First-principles data

We ran r2SCAN+rVV10 with HSE06 band edges on a P4_2/nmc hafnium oxide (101)/P6_3/mmc molybdenum ditelluride (0001) heterostructure and found that its valence offset (film less substrate) is -2.74 eV and its conduction offset (film less substrate) is 2.36 eV. When the calcium copper tin oxide CaCu3Sn4O12 (#204) is calculated with r2SCAN meta-GGA, the computed least direct gap is 1.76 eV and the computed band gap with spin-orbit coupling is 1.72 eV. When SrCa2Mg2In2 (R-3m) is calculated with r2SCAN meta-GGA, the width of hyperbolic range is 0.00 eV and the mean interband ε2 from 800 to 2500 nm is 23. We ran SevenNet-0 (machine-learned potential) on ordered In0.5Al0.5P (#160) and found that its lowest optical phonon at the zone centre (negative if imaginary) is 47.01 cm⁻¹.